Computed values

r2SCAN+rVV10 run on Br1 Gd1 Se1 [Pmmn] finished: volume of the unit cell = 188.0 Å³, number of formula units Z = 2
revPBE+D3 run on B3 Ca4 Gd1 O10 [Cm] finished: volume of the unit cell (Z = 2) = 452.2 Å³